[PBEsol] monoclinic ZrTi₂PdSi₄ in Pm: volume of the conventional unit cell (Z = 1) = 121.9 Å³, volume per atom = 15.23 Å³